DFT results

AM05 predicts that Nb3Cu (Cmmm) has a density of states within about 0.2 eV of the Fermi energy of 0.815 states/eV per atom and an average Fermi velocity of 4.162 10⁵ m/s.

r²SCAN+rVV10 gives SnPO3F (P21/c) an effective mass of electrons of 0.67 m₀.

r²SCAN with HSE06 band edges gives H_i in Ti(SeO3)2 (P21/c) a zero-phonon energy for hole capture at a centre of charge 0 of 3.37 eV, a reorganisation energy λ for hole capture by a centre of charge 0 of 0.76 eV, an average phonon energy ⟨ħω⟩ for hole trapping at a defect of charge 0 of 91 meV, a S (Huang–Rhys, lower bound) for h⁺ capture at q = 0 of 8.3, a classical activation barrier to radiationless hole capture at a centre of charge 0 of 2.27 eV and an Eem (radiative h⁺ capture, initial charge 0) of 2.62 eV.

r²SCAN+rVV10 gives RbEu2Br5 (I4/mcm) a √⟨u²⟩ per Cartesian component for Rb at 298 K of 0.159 Å, a √⟨u²⟩ per Cartesian component for Eu at 298 K of 0.124 Å and a √⟨u²⟩ per Cartesian component for Br at 298 K of 0.134 Å.

HSE06 + SOC gives holes in α-Bi2O2(SeO3) a maximum power factor divided by relaxation time at room temperature of 6.5 ×10¹⁰ W/(m K² s), a maximum power factor divided by relaxation time at 600 K of 9.2 ×10¹⁰ W/(m K² s) and a maximum power factor divided by relaxation time at 900 K of 10 ×10¹⁰ W/(m K² s).

PET-OMat-S (machine-learned potential) predicts that MgCu2O4 (I41/a) has a mean atomic volume of 9.9 A^3/atom.

a fit to the RPA's screening (on r²SCAN's bands) gives Bi3VO7 (P-1) a range-separation parameter μ of 1.31 Å⁻¹.

DFT-r2SCAN predicts that the (100) surface plane of Y3ScAg4 (P4/mmm) (outermost layer a half layer of Ag, subsurface Y3Sc) has a direction-averaged surface stress (tensile positive) of 0.9 N/m.